Calculated properties

DFT-PBEsol run on ZrHfCN (space group No. 156) finished: lowest zone-centre optic mode frequency (negative when imaginary) = 162.3 1/cm, ρph(300 K) in the ab plane = 34.89 μΩ cm, ρc (phonon-limited, 300 K) = 17.79 μΩ cm, electron-phonon coupling strength λ = 0.511, electron mean free path λ (300 K) = 5.994 nm